First-principles data

Within PET-OMat-S+D3(BJ) (machine-learned potential), Mg2SnBr6 [C2/m, #12] is found to have a unit-cell volume (18 atoms) of 519.8 Å³ and a volume per atom of 28.88 Å³.
H4B2O4 [P21/c, #14] was studied in LDA, where its unit-cell volume equals 316.0 Å³, its number of atoms in the cell equals 40 and its volume per atom equals 7.900 Å³.
CoCu [P4/nmm, #129] was studied in PET-OMat-S (machine-learned potential), where its unit-cell volume (Z = 2) equals 45.37 Å³.
Within rVV10, AuS2I [C2221, #20] is found to have a unit-cell volume of 470.4 Å³ and a number of atoms in the cell of 16.
YGaN2 [P-4m2] was studied in GGA-PBEsol, where its unit-cell volume equals 57.74 Å³ and its number of formula units Z equals 1.
Sr2Y2AgAuSe2Te4 [Amm2, #38] was studied in GGA-PBEsol, where its unit-cell volume (24 atoms) equals 658.8 Å³ and its volume per atom equals 27.45 Å³.
kesterite Cu2BeSnSe4 was studied in r2SCAN+rVV10, where its unit-cell volume equals 340.2 Å³ and its number of formula units Z equals 2.
LaNi2SbP [P4/nmm, #129] was studied in r²SCAN, where its unit-cell volume equals 179.5 Å³, its number of formula units Z equals 2 and its volume per atom equals 17.95 Å³.
NbRu [R-3m, #166] was studied in r²SCAN, where its unit-cell volume (hexagonal axes) equals 94.99 Å³ and its number of atoms in the cell equals 6.
Li5PS4Cl2 [Amm2, #38] was studied in r²SCAN, where its unit-cell volume equals 445.7 Å³ and its number of formula units Z equals 2.
Within GGA-PBE, RhSb2Se8 [P-1] is found to have a unit-cell volume of 280.2 Å³, a number of formula units Z of 1 and a volume per atom of 25.47 Å³.
Within GGA-PBEsol, MgScRhPt [F-43m] is found to have a unit-cell volume of 251.9 Å³, a number of atoms in the cell of 16 and a volume per atom of 15.74 Å³.
SnSe2 [P21/c] was studied in rev-vdW-DF2, where its unit-cell volume (Z = 8) equals 755.8 Å³ and its volume per atom equals 31.49 Å³.
Within r²SCAN, WMo3 [Fm-3m, #225] is found to have a unit-cell volume of 252.1 Å³ and a number of formula units Z of 4.
Within r²SCAN, Rh2Zn [C2/m, #12] is found to have a unit-cell volume of 163.4 Å³, a number of formula units Z of 4 and a volume per atom of 13.62 Å³.
MnNiS2 [P-4m2] was studied in optPBE-vdW, where its unit-cell volume (4 atoms) equals 68.26 Å³.
Within HSE06+D3, AgCdInS3 [Cm, #8] is found to have a unit-cell volume (Z = 2) of 288.2 Å³ and a volume per atom of 24.02 Å³.
Within PET-MAD-S 1.6 (machine-learned potential), PbCdTe2 [P3m1, #156] is found to have a unit-cell volume (4 atoms) of 163.5 Å³.
Pb3SnTe4 [P4/mmm] was studied in GGA-PBEsol, where its unit-cell volume (8 atoms) equals 263.2 Å³.
PtPd4 [I4/m, #87] was studied in r²SCAN, where its unit-cell volume (Z = 2) equals 149.6 Å³ and its volume per atom equals 14.96 Å³.
Within HSE, TlScS2 [R3m, #160] is found to have a unit-cell volume (hexagonal axes, Z = 3) of 280.6 Å³.
SiO2 [R32, #155] was studied in GGA-PBE, where its unit-cell volume (hexagonal axes) equals 442.8 Å³ and its number of formula units Z equals 9.
Within r²SCAN, NbRh2Al5 [Cm, #8] is found to have a unit-cell volume (16 atoms) of 239.5 Å³.
Sn3GeO4 [Cm] was studied in rev-vdW-DF2, where its unit-cell volume equals 274.7 Å³ and its number of formula units Z equals 2.
Within GGA-PBEsol, Ga4NbVP2O16 [I-4, #82] is found to have a unit-cell volume (48 atoms) of 843.4 Å³ and a volume per atom of 17.57 Å³.
Within r2SCAN+rVV10, MgSi2B2O8 [P-1, #2] is found to have a unit-cell volume (Z = 2) of 224.6 Å³ and a volume per atom of 8.640 Å³.
Li2NiCoO4 [Imma, #74] was studied in r2SCAN+U, where its unit-cell volume equals 260.2 Å³ and its number of atoms in the cell equals 32.
Within r²SCAN, LuNi4Ga2 [P42/mnm] is found to have a unit-cell volume (Z = 2) of 190.5 Å³.
Within r2SCAN+U, Cu2Pd3O8 [Pmn21] is found to have a unit-cell volume (26 atoms) of 286.0 Å³.
diamond (C) was studied in HSE, where its unit-cell volume (8 atoms) equals 44.56 Å³.
Within r²SCAN, Y2TaO5 [C2/m, #12] is found to have a unit-cell volume of 869.8 Å³ and a number of formula units Z of 8.
Within r²SCAN, K3Lu(AsO4)2 [P-3m1, #164] is found to have a unit-cell volume (14 atoms) of 218.0 Å³ and a volume per atom of 15.57 Å³.